We ran r2SCAN+rVV10 on C16H12N6S4Zn (space group No. 2) and found that its avg. Bader vol. (Zn) is 11.2 Å³, its avg. Bader vol. (C) is 10.2 Å³, its avg. Bader vol. (N) is 16.7 Å³, its avg. Bader vol. (H) is 5.8 Å³ and its avg. Bader vol. (S) is 27.7 Å³.
When M-neodymium tantalate (temperature: 300 K) is calculated with r2SCAN meta-GGA, the third- to second-order force ratio F3/F2 in percent at classical thermal displacements is 14, the four-phonon scattering as a percentage of all scattering of heat-carrying phonons is 7 and the tunnelling contribution as a percentage of thermal conductivity is 8.
When α-iron(II) molybdate is calculated with r2SCAN+U, the avg. Bader vol. (Fe) is 9.4 Å³, the avg. Bader vol. (Mo) is 9.3 Å³ and the avg. Bader vol. (O) is 14.2 Å³.
We ran HSE06 hybrid DFT on the Sr2IrNiO6(100) surface (space group No. 87) (thickness t = 10.9 Å) and found that its computed bandgap energy is 0.69 eV.
When amorphous Al0.9Ho0.1O0.91N0.39 on GaN is calculated with r2SCAN meta-GGA (remark: a learned potential made the glass), the insulator density is 3.69 g/cm³ and the high-frequency dielectric constant of the insulator is 3.32.
When the Nb3Cu2(110) surface (space group No. 139) (thickness t = 4.6 Å) is calculated with r2SCAN meta-GGA, the DOS near EF (about ±0.2 eV) is 0.995 states/eV per atom.
We ran r2SCAN meta-GGA on Li3Y3PaS8 (space group R-3m) and found that its energy above the convex hull is 30 meV per atom, its cohesive energy is 5.19 eV atom⁻¹, its density ρ is 3.85 g/cm³ and its formation energy per atom including spin-orbit coupling is -2.052 eV atom⁻¹.
We ran PBEsol+DMFT at 600 K with a fixed double counting, paramagnetic on VRh (space group I41/amd) (double counting: fixed, bands: pbesol, kelvin: 600) and found that its charge gap of the paramagnetic DMFT solution is 0.0 eV, its DMFT mass enhancement is 1.37, its γ per formula unit (DMFT) is 7.5 mJ/(mol K²), its maximum persistent local magnetic moment along one axis in the paramagnetic state (DMFT) is 0.40 μB and its highest DMFT-calculated instantaneous local moment along the quantization axis is 1.92 μB.
We ran PET-MAD-S 1.6 (machine-learned potential) on magnesium chromate (space group No. 141) (remark: without LO-TO splitting) and found that its top zone-centre optical mode is 952 cm-1.
When a neutral oxygen monovacancy in bismuth copper oxyselenide (space group No. 129) (μ_O at the O-rich limit) is calculated with r2SCAN meta-GGA, the E_form is 3.63 eV.
We ran r2SCAN with HSE06 band edges on a thallium-for-lead substitution in Pb2NbO2(SeO3)2Cl (space group No. 4) (Wyckoff site 2a, x = 0.18, y = 0, z = 0.2) (remark: further charges may be stable) and found that its zero-phonon energy for electron capture at a centre of charge 0 is 2.62 eV, its Franck-Condon shift dFC for capture of an electron by a center of charge 0 is 1.03 eV, its average vibrational quantum for electron capture by a centre of charge 0 is 42 meV, its classical barrier for electron capture by multiphonon emission at a center of charge 0 is 0.62 eV, its PL peak position for radiative electron capture by the 0 charge state is 1.59 eV and its PL band width W(300 K) for electron capture by the 0 state is 0.60 eV.
We ran r2SCAN meta-GGA on La4NiGa12 (space group No. 229) and found that its mean atomic volume is 20.5 Å3/atom.
When Mn2(SO3)(OH)2 (space group No. 62) is calculated with r2SCAN+U, the me* along a is 1.5 m0, the electron effective mass along [001] is 2.0 m0 and the conduction-band effective mass along b is 2.1 m0.
When SrRhGa6 (space group P4/mmm) is calculated with r2SCAN meta-GGA, the free-carrier plasma energy without interband screening is 5.37 eV, the smallest principal Drude plasma energy ħω_p is 4.01 eV, the lowest plasmon energy is 13.90 eV, the plasmonic figure of merit −ε′/ε″ at 633 nm is 0.45, the solar absorptance αs (opaque) is 35 % and the VLT (10 nm film) is 27 %.
We ran r2SCAN with HSE06 band edges on N on O's site in LuY3O6 (space group C2) (site 4c at 0.14 0.38 0.26) (remark: further charges may be stable) and found that its zero-phonon energy for electron capture at a centre of charge 0 is 3.18 eV, its Franck-Condon shift dFC for capture of an electron by a center of charge 0 is 1.10 eV, its average vibrational quantum for electron capture by a centre of charge 0 is 50 meV, its lower bound on the Huang–Rhys factor S for electron capture in charge state 0 is 22.0 and its PL peak position for radiative electron capture by the 0 charge state is 2.08 eV.
When C4S2F12 (space group P21/c) is calculated with r2SCAN+D4, the bulk elastic modulus is 11 GPa.
When FrCuBr3 (space group I4/mmm) is calculated with HSE06 hybrid DFT, the computed direct band gap is 0.49 eV, the computed Eg (with SOC) is 0.46 eV and the computed lowest direct bandgap including spin-orbit interaction is 0.50 eV.
We ran r2SCAN+rVV10 on (Y2O3)0.818(HfO2)0.182 glass (remark: a learned potential made the glass) and found that its density ρ is 5.531 g/cm³, its elastic modulus (E) is 118.168 GPa, its average number of nearest neighbors per cation is 6.071, its mean nearest-neighbour bond distance is 2.261 Å and its ΔEf is -3.821 eV atom⁻¹.
We ran r2SCAN+rVV10 on Cs3VTe3Se (space group No. 62) and found that its net spin moment is 0.00 μ_B/atom.
We ran PET-OMat-S (machine-learned potential) on Ca4La4IrRu (space group I4/mmm) (+0.5% biaxial strain in the (001) plane) and found that its min. optical phonon freq. at Γ (imag. as negative) is -33.26 cm-1.
When holes in chalcopyrite magnesium germanium arsenide is calculated with PBEsol on HSE06 bands+SOC, the multivalley density of states effective mass (300 K) is 0.34 m0, the effective density of states (300 K) is 0.50 ×10¹⁹ per cm³, the model-predicted Seebeck coefficient α at a doping level of 1e18 cm⁻³ and T = 300 K is 310 μV K⁻¹, the modeled (S²σ)_max at 300 K is 13 μW/(cm K²), the ε_inf is 9.80 and the static dielectric constant ε0 is 12.0.
We ran HISS on V6WFe (space group No. 38) ((001) in-plane biaxial strain of +0.5%) and found that its DOS near EF (about ±0.2 eV) is 0.648 states/eV per atom, its E_strain is 0.704 meV per atom and its avg. in-plane stress (+ = tension) is 1.502 GPa.
When TiCoPtCu (space group No. 47) is calculated with r2SCAN meta-GGA, the worst-axis resistivity scaling figure of merit ρ0 × λ is 37.6 ×10⁻¹⁶ Ω m².
We ran r2SCAN meta-GGA on Sr3S2Te (space group No. 164) (remark: without LO-TO splitting) and found that its top zone-centre optical mode is 247 cm-1.
We ran r2SCAN+rVV10 on BiSbTe2S (space group No. 160) (temperature: 300 K) and found that its lattice thermal conductivity along the a axis is 1.9 W m⁻¹ K⁻¹, its lattice thermal conductivity along [010] is 1.9 W m⁻¹ K⁻¹ and its lattice thermal conductivity along the c axis is 0.52 W m⁻¹ K⁻¹.
When HfZrFe (space group No. 12) is calculated with r2SCAN meta-GGA, the Weiss constant θ is 317 K.
When a magnesium-for-copper substitution in La2CuGaSe5 (space group No. 36) (in the growth limit that most favours this defect) is calculated with r2SCAN+rVV10 with HSE06 band edges (remark: further charges may be stable), the formation energy (EF = Eg/2) is -0.27 eV.
When tetragonal potassium bifluoride is calculated with PBE+D3, the computed bandgap energy is 7.08 eV.
When Zr2MnPd (space group No. 123) is calculated with r2SCAN+SOC, the Pd orbital moment for magnetization along the c axis is 0.004 μB and the orbital magnetic moment of palladium with spins along the a axis is 0.009 μB.
When Pt5Cu6Ag (space group No. 65) is calculated with r2SCAN meta-GGA, the occupation n_5d per Pt atom is 9.2, the centroid of the occupied Pt 5d PDOS (EF = 0) is -2.88 eV, the occupation n_3d per Cu atom is 9.7, the centroid of the occupied Cu 3d PDOS (EF = 0) is -2.28 eV, the occupation n_4d per Ag atom is 9.8 and the centroid of the occupied Ag 4d PDOS (EF = 0) is -4.77 eV.
We ran r2SCAN meta-GGA on alpha-Zn3(PO4)2 (space group C2/c) and found that its density ρ is 3.84 g/cm³ and its cohesive energy is 4.74 eV atom⁻¹. In the lab, Zn3(PO4)2 (C2/c) shows a density of 3.83 g/cm³ (monoclinic).
We ran r2SCAN meta-GGA on Ni3Pt2Si2 (space group No. 12) and found that its C44 is 73.4 GPa, its C55 is 53.6 GPa, its C66 is 95.5 GPa, its C15 is -7.3 GPa, its C25 is -10.2 GPa and its C35 is 12.9 GPa.